Simulation summary

compound & space group & method & E$_{hull}$ [meV/atom] & cohesive energy [eV/atom] & DOS at E$_F$ [per eV per atom] & bare Sommerfeld coefficient [mJ/(mol K²)] & ρ$_{calc}$ [g cm⁻³] \\
\hline
Rh$_2$MgSc & Fm-3m, No. 225 & r²SCAN & 0.0 & 4.99 & 0.41 & 3.88 & 7.32 \\
CuPd$_{14}$Mg & Amm2, No. 38 & r²SCAN & 27 & 4.06 & 1.04 & 39.4 & 11.05 \\
La2RhZn3Ga4 & P-4m2 & r²SCAN & 61 & 3.51 & 0.54 & 12.7 & 7.35 \\
PdCuS$_6$ & P-1, No. 2 & r2SCAN+rVV10 & 83 & 3.51 & 0.24 & 4.48 & 3.86 \\